La2CoPdN [No. 123] by r2SCAN => density of electronic states at εF 0.35 per eV per atom
Zr4SnC2Bi [No. 187] by r2SCAN => density of electronic states at εF 0.44 per eV per atom
SrIn4 [Cmcm] by r2SCAN => density of electronic states at εF 0.49 per eV per atom
La2Ag6Al9 [No. 191] by r2SCAN => density of electronic states at εF 0.30 per eV per atom
La3Ni3Zn [No. 63] by r2SCAN => density of electronic states at εF 0.74 per eV per atom
Nb2Rh2In [P4/mbm] by r2SCAN => density of electronic states at εF 0.55 per eV per atom
CaMg2Cu [No. 129] by r2SCAN => density of electronic states at εF 0.53 per eV per atom
HfTiNi2Cu2Ga2 [No. 115] by r2SCAN => density of electronic states at εF 0.39 per eV per atom
TiMoGe [No. 59] by r2SCAN => density of electronic states at εF 0.57 per eV per atom
Ca2Pd7InP3 [No. 119] by r2SCAN => density of electronic states at εF 0.41 per eV per atom
CaIn8 [No. 139] by r2SCAN => density of electronic states at εF 0.42 per eV per atom
CaMgGa [No. 189] by r2SCAN => density of electronic states at εF 0.62 per eV per atom